Calculated properties

formula, symmetry, case, method, result
LiNpCl6, No. 148, -, r²SCAN+rVV10, neptunium site moment 2.16 Bohr magnetons; chlorine site moment -0.06 Bohr magnetons
TlI3, No. 62, -, HSE06, theoretical direct band gap 2.30 eV; theoretical energy gap including spin-orbit interaction 2.01 eV; theoretical spin-orbit-corrected direct band-gap energy 2.07 eV
Sc4AuC2Sb, P-6m2, -, r²SCAN, 3d-projected local density of states at the Fermi level per eV per scandium atom 0.46; 5d-projected local density of states at the Fermi level per eV per gold atom 0.045; 2p-projected local density of states at the Fermi level per eV per carbon atom 0.060; 5s-projected local density of states at the Fermi level per eV per antimony atom 0.012; 5p-projected local density of states at the Fermi level per eV per antimony atom 0.31
Ag2GeSTe2, No. 36, -, LDA, volume 27 Å^3/atom
K2Cd2Te2Se, No. 12, -, r²SCAN+rVV10 shifted to the HSE06 gap, theoretical excess of the optical onset over the energy gap 0.07 eV; energy at which direct absorption first reaches 10 per micrometre 2.74 eV; optical absorption coefficient for vertical transitions at a wavelength of 589 nm 0.00 per μm; ideal solar conversion efficiency of a 0.5 micron thick PV cell without phonon-assisted absorption 15.2 %
C12H15ClO3S, No. 5, -, r²SCAN+rVV10, E_hull 225 meV per atom; cohesion energy 4.60 eV/atom; density 1.49 g cm⁻³
LaCo5, No. 74, -, r²SCAN, average QTAIM atomic volume of La 19.6 Å3; average QTAIM atomic volume of Co 13.7 Å3
Cd2Hg2SeS2Te, No. 6, "ε_[010] = +1%, uniaxial", PBEsol, lowest q = 0 optical phonon frequency ν_opt (minus sign if imaginary) 16.43 cm^-1